Simulation summary

Formula; Method; Remark; Result
Sn14Ge23Te32Se31 glass (at.%); r2SCAN+rVV10; a learned potential made the glass; "harmonic phonon specific heat at 100 K 0.193 J/(g K); harmonic phonon specific heat at 150 K 0.221 J/(g K); harmonic phonon specific heat at 200 K 0.233 J/(g K); harmonic phonon specific heat at 250 K 0.240 J/(g K); harmonic phonon specific heat at room temperature 0.244 J/(g K); harmonic phonon specific heat at 400 K 0.248 J/(g K)"
(Al2O3)0.408(SiO2)0.592 glass; r2SCAN+rVV10; a learned potential made the glass; "harmonic phonon specific heat at 100 K 0.242 J/(g K); harmonic phonon specific heat at 150 K 0.406 J/(g K); harmonic phonon specific heat at 200 K 0.549 J/(g K); harmonic phonon specific heat at 250 K 0.668 J/(g K); harmonic phonon specific heat at room temperature 0.764 J/(g K); harmonic phonon specific heat at 400 K 0.905 J/(g K)"
amorphous As41Se59; r2SCAN+rVV10; a learned potential made the glass; "harmonic phonon specific heat at 500 K 0.317 J/(g K); harmonic phonon specific heat at 600 K 0.318 J/(g K)"
amorphous B45N45C10 at 1.925 g/cm³; r2SCAN+rVV10; a learned potential made the glass; "harmonic phonon specific heat at 100 K 0.207 J/(g K); harmonic phonon specific heat at 150 K 0.370 J/(g K); harmonic phonon specific heat at 200 K 0.542 J/(g K); harmonic phonon specific heat at 250 K 0.709 J/(g K); harmonic phonon specific heat at room temperature 0.864 J/(g K); harmonic phonon specific heat at 400 K 1.13 J/(g K)"
Al2O3–P2O5–SiO2 glass (70.9 mol% Al2O3, 10.9 mol% P2O5, 18.2 mol% SiO2); r2SCAN+rVV10; a learned potential made the glass; "harmonic phonon specific heat at 100 K 0.233 J/(g K); harmonic phonon specific heat at 150 K 0.398 J/(g K); harmonic phonon specific heat at 200 K 0.545 J/(g K); harmonic phonon specific heat at 250 K 0.667 J/(g K); harmonic phonon specific heat at room temperature 0.766 J/(g K); harmonic phonon specific heat at 400 K 0.907 J/(g K)"
amorphous La54Hf46 oxynitride with 15% N; r2SCAN+rVV10; a learned potential made the glass; "harmonic phonon specific heat at 500 K 0.328 J/(g K); harmonic phonon specific heat at 600 K 0.336 J/(g K)"
amorphous Hf48Si35Al17 oxide; r2SCAN+rVV10; a learned potential made the glass; "harmonic phonon specific heat at 500 K 0.470 J/(g K); harmonic phonon specific heat at 600 K 0.492 J/(g K)"
amorphous Ge20S42Te38; r2SCAN+rVV10; "a learned potential made the glass; the alloy has partly unmixed"; "harmonic phonon specific heat at 500 K 0.316 J/(g K); harmonic phonon specific heat at 600 K 0.319 J/(g K)"
amorphous In79Zn11Zr10 oxide; r2SCAN+rVV10; a learned potential made the glass; "harmonic phonon specific heat at 100 K 0.173 J/(g K); harmonic phonon specific heat at 150 K 0.250 J/(g K); harmonic phonon specific heat at 200 K 0.308 J/(g K); harmonic phonon specific heat at 250 K 0.350 J/(g K); harmonic phonon specific heat at room temperature 0.379 J/(g K); harmonic phonon specific heat at 400 K 0.415 J/(g K)"
Ge7Sb35Se58 glass (at.%); r2SCAN+rVV10; a learned potential made the glass; "harmonic phonon specific heat at 100 K 0.201 J/(g K); harmonic phonon specific heat at 150 K 0.232 J/(g K); harmonic phonon specific heat at 200 K 0.246 J/(g K); harmonic phonon specific heat at 250 K 0.253 J/(g K); harmonic phonon specific heat at room temperature 0.257 J/(g K); harmonic phonon specific heat at 400 K 0.261 J/(g K)"
ZnO–MgO glass (76 mol% ZnO, 24 mol% MgO); r2SCAN+rVV10; a learned potential made the glass; "harmonic phonon specific heat at 500 K 0.636 J/(g K); harmonic phonon specific heat at 600 K 0.654 J/(g K)"
Ge9Sb16Se75 glass (at.%); r2SCAN+rVV10; a learned potential made the glass; "harmonic phonon specific heat at 100 K 0.213 J/(g K); harmonic phonon specific heat at 150 K 0.248 J/(g K); harmonic phonon specific heat at 200 K 0.265 J/(g K); harmonic phonon specific heat at 250 K 0.274 J/(g K); harmonic phonon specific heat at room temperature 0.280 J/(g K); harmonic phonon specific heat at 400 K 0.285 J/(g K)"
Hf0.74Al0.18La0.08O1.25N0.42 glass; r2SCAN+rVV10; a learned potential made the glass; "harmonic phonon specific heat at 500 K 0.338 J/(g K); harmonic phonon specific heat at 600 K 0.350 J/(g K)"
glassy Co79Si5B16 (at.%); r2SCAN; a learned potential made the glass; "harmonic phonon specific heat at 100 K 0.230 J/(g K); harmonic phonon specific heat at 150 K 0.324 J/(g K); harmonic phonon specific heat at 200 K 0.379 J/(g K); harmonic phonon specific heat at 250 K 0.414 J/(g K); harmonic phonon specific heat at room temperature 0.436 J/(g K); harmonic phonon specific heat at 400 K 0.462 J/(g K)"
glassy Mg61Ta32Ni7 (at.%); r2SCAN; "a learned potential made the glass; the alloy has partly unmixed; some cells are partly ordered"; "harmonic phonon specific heat at 100 K 0.203 J/(g K); harmonic phonon specific heat at 150 K 0.257 J/(g K); harmonic phonon specific heat at 200 K 0.283 J/(g K); harmonic phonon specific heat at 250 K 0.296 J/(g K); harmonic phonon specific heat at room temperature 0.305 J/(g K); harmonic phonon specific heat at 400 K 0.313 J/(g K)"
Hf0.85Al0.15O1.35N0.38 glass; r2SCAN+rVV10; a learned potential made the glass; "harmonic phonon specific heat at 500 K 0.330 J/(g K); harmonic phonon specific heat at 600 K 0.342 J/(g K)"
Si0.54Mg0.46O0.8N0.49 glass; r2SCAN+rVV10; a learned potential made the glass; "harmonic phonon specific heat at 100 K 0.244 J/(g K); harmonic phonon specific heat at 150 K 0.420 J/(g K); harmonic phonon specific heat at 200 K 0.569 J/(g K); harmonic phonon specific heat at 250 K 0.690 J/(g K); harmonic phonon specific heat at room temperature 0.787 J/(g K); harmonic phonon specific heat at 400 K 0.926 J/(g K)"
La2O3–Ta2O5–HfO2 glass (80.2 mol% La2O3, 8.5 mol% Ta2O5, 11.3 mol% HfO2); r2SCAN+rVV10; a learned potential made the glass; "harmonic phonon specific heat at 100 K 0.164 J/(g K); harmonic phonon specific heat at 150 K 0.229 J/(g K); harmonic phonon specific heat at 200 K 0.273 J/(g K); harmonic phonon specific heat at 250 K 0.302 J/(g K); harmonic phonon specific heat at room temperature 0.321 J/(g K); harmonic phonon specific heat at 400 K 0.344 J/(g K)"
(Bi2O3)0.618(Ga2O3)0.2(PbO)0.182 glass; r2SCAN+rVV10; a learned potential made the glass; "harmonic phonon specific heat at 100 K 0.138 J/(g K); harmonic phonon specific heat at 150 K 0.182 J/(g K); harmonic phonon specific heat at 200 K 0.213 J/(g K); harmonic phonon specific heat at 250 K 0.236 J/(g K); harmonic phonon specific heat at room temperature 0.251 J/(g K); harmonic phonon specific heat at 400 K 0.271 J/(g K)"
C48Si39N13 glass (ρ = 2.506 g/cm³); r2SCAN+rVV10; a learned potential made the glass; "harmonic phonon specific heat at 500 K 1.05 J/(g K); harmonic phonon specific heat at 600 K 1.12 J/(g K)"
(Al2O3)0.361(HfO2)0.395(SiO2)0.245 glass; r2SCAN+rVV10; a learned potential made the glass; "harmonic phonon specific heat at 100 K 0.160 J/(g K); harmonic phonon specific heat at 150 K 0.258 J/(g K); harmonic phonon specific heat at 200 K 0.341 J/(g K); harmonic phonon specific heat at 250 K 0.409 J/(g K); harmonic phonon specific heat at room temperature 0.462 J/(g K); harmonic phonon specific heat at 400 K 0.536 J/(g K)"
amorphous Al50Si50 oxide; r2SCAN+rVV10; a learned potential made the glass; "harmonic phonon specific heat at 500 K 0.991 J/(g K); harmonic phonon specific heat at 600 K 1.05 J/(g K)"
Si29S71 glass (at.%); r2SCAN+rVV10; a learned potential made the glass; "harmonic phonon specific heat at 500 K 0.745 J/(g K); harmonic phonon specific heat at 600 K 0.762 J/(g K)"
amorphous Si93Al7 oxynitride with 93% N; r2SCAN+rVV10; a learned potential made the glass; "harmonic phonon specific heat at 100 K 0.157 J/(g K); harmonic phonon specific heat at 150 K 0.307 J/(g K); harmonic phonon specific heat at 200 K 0.451 J/(g K); harmonic phonon specific heat at 250 K 0.578 J/(g K); harmonic phonon specific heat at room temperature 0.686 J/(g K); harmonic phonon specific heat at 400 K 0.849 J/(g K)"